Simulation summary

## V3GaC2 (space group P6_3/mmc, No. 194)
r²SCAN results
crystal density: 6.31 g cm⁻³
ΔE vs. competing phases: -4 meV/atom
cohesive energy: 5.95 eV per atom
Fermi-level density of states: 0.57 per eV per atom

## skutterudite IrSb3
r²SCAN+rVV10 results
crystal density: 9.22 g cm⁻³
ΔE vs. competing phases: -64 meV/atom
cohesive energy: 4.38 eV per atom
experiment: density = 9.35 g/cm³ (skutterudite)

## ThV(BO3)2 (space group R-3, No. 148)
r²SCAN+U results
crystal density: 5.80 g cm⁻³
ΔE vs. competing phases: 32 meV/atom

## VZnC (space group C2/m, No. 12)
r²SCAN results
crystal density: 6.55 g cm⁻³
ΔE vs. competing phases: 81 meV/atom
cohesive energy: 4.91 eV per atom
Fermi-level density of states: 0.44 per eV per atom

## Sc8Al (space group I4/mmm, No. 139)
r²SCAN results
crystal density: 3.00 g cm⁻³

## glassy (HfO2)0.757(La2O3)0.13(BaO)0.113
r²SCAN+rVV10 results
remark: a learned potential made the glass
mass per unit volume: 8.033 g cm⁻³
Young's modulus E: 111.502 GPa
avg. CN of cations: 6.549
bond length averaged over all bonds: 2.284 Å
formation energy per atom: -3.722 eV per atom

## glassy (Al2O3)0.437(SiO2)0.413(P2O5)0.151
r²SCAN+rVV10 results
remark: a learned potential made the glass
volumetric mass density: 2.69 g cm⁻³

## glassy Si33As9Te58 (at.%)
r²SCAN+rVV10 results
remark: a learned potential made the glass
volumetric mass density: 4.38 g cm⁻³

## amorphous Hf70Y30 oxynitride with 40% N
r²SCAN+rVV10 results
remark: a learned potential made the glass
volumetric mass density: 8.39 g cm⁻³

## AcPaC2 (space group R-3m, No. 166)
r²SCAN+rVV10 results
crystal density: 10.47 g cm⁻³
ΔE vs. competing phases: 173 meV/atom
cohesive energy: 6.75 eV per atom
Fermi-level density of states: 0.64 per eV per atom

## glassy Ge31Si14As14Se32.8S8.2 (at.%)
a learned potential results
density (d): 4.017 g cm⁻³
number density: 36.956 atoms/nm³
average number of nearest neighbors per atom: 3.037

## Sc2Co5GaB2 (space group P4/mbm, No. 127)
r²SCAN results
crystal density: 7.13 g cm⁻³
ΔE vs. competing phases: -33 meV/atom
cohesive energy: 5.16 eV per atom
Fermi-level density of states: 0.22 per eV per atom

## AuCr2SbO4 (space group R-3m, No. 166)
r²SCAN+U+rVV10 results
crystal density: 7.94 g cm⁻³
ΔE vs. competing phases: 210 meV/atom
Fermi-level density of states: 0.10 per eV per atom

## Si2S5 (space group P-1, No. 2)
r²SCAN+rVV10 results
crystal density: 2.08 g cm⁻³
ΔE vs. competing phases: 21 meV/atom
cohesive energy: 4.20 eV per atom

## Ni3ZnB2 (space group C2/m, No. 12)
r²SCAN results
crystal density: 7.93 g cm⁻³
ΔE vs. competing phases: -14 meV/atom
cohesive energy: 4.90 eV per atom
Fermi-level density of states: 0.31 per eV per atom

## Rh2B (space group Pnnm, No. 58)
r²SCAN results
crystal density: 10.05 g cm⁻³
ΔE vs. competing phases: 19 meV/atom
cohesive energy: 5.99 eV per atom
Fermi-level density of states: 0.74 per eV per atom

## Zn4Hg4SeSTe6 (space group Cm)
GGA-PBEsol results
crystal density: 6.854 g cm⁻³
average nearest-neighbor distance: 2.618 Å
unit-cell parameter a: 29.66 Å
unit-cell edge length b: 4.353 Å
lattice parameter c: 7.529 Å
conventional-cell β: 104.7 °

## SbI (space group C2/m, No. 12)
r²SCAN+rVV10 results
crystal density: 5.36 g cm⁻³
ΔE vs. competing phases: 29 meV/atom
cohesive energy: 2.31 eV per atom

## Hf2S (space group P63/mmc)
rev-vdW-DF2 results
crystal density: 11.39 g cm⁻³
ΔE vs. competing phases: 78 meV/atom
Fermi-level density of states: 0.80 per eV per atom
experiment: density = 11 g/cm³ (x-ray)

## Cu2ZnGaTe4 (space group C2, No. 5)
r²SCAN results
crystal density: 5.951 g cm⁻³
average nearest-neighbor distance: 2.574 Å

## ordered CaAuAs0.25P0.75 (space group Imm2, No. 44)
GGA-PBEsol results
crystal density: 7.484 g cm⁻³
average nearest-neighbor distance: 2.668 Å
unit-cell parameter a: 4.275 Å
unit-cell edge length b: 15.67 Å
lattice parameter c: 7.393 Å
average distance between As and its 3 nearest neighbours: 2.527 Å

## ordered Zn2Sn0.125Si0.875O5 (space group Cm, No. 8)
r²SCAN results
crystal density: 3.76 g cm⁻³
ΔE vs. competing phases: 144 meV/atom
cohesive energy: 4.49 eV per atom

## ordered MgTe0.75S0.25 (space group Pmm2, No. 25)
r²SCAN+rVV10 results
crystal density: 3.51 g cm⁻³
ΔE vs. competing phases: 44 meV/atom
cohesive energy: 3.38 eV per atom

## amorphous Ca50Si50 oxide
r²SCAN+rVV10 results
remark: a learned potential made the glass
mass per unit volume: 2.817 g cm⁻³
Young's modulus E: 72.134 GPa
avg. CN of cations: 5.062
bond length averaged over all bonds: 2.085 Å
formation energy per atom: -3.217 eV per atom